Calculated properties

hafnium aluminum carbide Hf5Al2C3 (R-3m) / r2SCAN (remark: metallic, and in good metals electrons carry most of the heat) / electronic thermal conductivity by Wiedemann Franz at 300 K: 38 W/(m K) / bulk over shear modulus: 1.26 / longitudinal sound speed: 5.56 km/s / transverse sound speed: 3.46 km/s / mean sound speed: 3.81 km/s / Debye temperature: 452 K / minimum lattice thermal conductivity: 1.1 W/(m K)
francium terbium cadmium selenide FrTbCdSe3 (Cmcm) / r2SCAN+rVV10 (remark: 4f levels left out) / energy above hull: 0.0 meV/atom / density: 6.35 g/cm³ / formation energy with spin-orbit coupling: -1.590 eV/atom
yttrium copper selenide YCuSe2 (P3m1) / r2SCAN with spin–orbit coupling / valence split off energy: 0.19 eV / valence spin splitting: 0.00 meV / valence spin splitting coefficient α: 0.08 eV Å / conduction spin splitting: 0.00 meV
wurtzite GaN (P63mc), Be on Ga's site next to Mg on Ga's site / r2SCAN / transition level above valence band (-1/-2): 0.55 eV